We ran r2SCAN+rVV10 on triclinic C3H11N6O3PS2 (space group P-1) and found that its Pugh's ratio B/G is 2.16, its longitudinal elastic wave velocity (vl) is 4.10 km/s, its transverse sound velocity is 2.19 km/s, its average elastic wave velocity vm is 2.45 km/s, its Debye temperature is 337 K and its κph,min is 1.0 W m-1 K-1.
We ran r2SCAN meta-GGA on zircon-type ScVO4 (space group I41/amd) (at 6 GPa) and found that its lowest zone-centre optic mode frequency (negative when imaginary) is 68.48 cm^-1.
When rhombohedral Fe8Sc3Ta (space group R3m) is calculated with r2SCAN meta-GGA, the Vzz at the Ta nucleus is -1.45 ×10²¹ V/m², the EFG asymmetry parameter η at the Ta site is 0.00, the Ta quadrupolar coupling magnitude is 111 MHz and the max. NQR freq. (Ta) is 23.7 MHz.
When rhombohedral CrN5Ti3V (space group R3m) (biaxial ε∥ = +1%, (0001) plane) is calculated with DFT (PBEsol), the (0001) out-of-plane strain is -0.812 %.
When tetragonal Al5IrZr (space group P4/mmm) is calculated with r2SCAN meta-GGA, the total DOS at the Fermi energy calculated with SOC is 0.33 per eV per atom and the binding energy per atom relative to free atoms (SOC included) is 4.96 eV/atom.
When Mg2VSbO6 (space group R3) is calculated with r2SCAN meta-GGA, the modulus of rigidity is 88.4 GPa, the elastic modulus (E) is 229 GPa, the transverse contraction ratio is 0.29, the crystal density is 5.00 g cm⁻³, the hydrostatic bulk modulus is 186 GPa and the A^U is 0.15.
We ran r2SCAN meta-GGA on SrY(BO3)2 (space group R-3) and found that its modulus of rigidity is 33.8 GPa, its elastic modulus (E) is 90.2 GPa, its transverse contraction ratio is 0.33, its crystal density is 3.67 g cm⁻³, its hydrostatic bulk modulus is 86.4 GPa and its A^U is 1.6.
We ran r2SCAN meta-GGA on monoclinic Bi2Ga4In5 (space group C2/m) and found that its electronic density of states at the Fermi level N(EF) is 0.34 per eV per atom.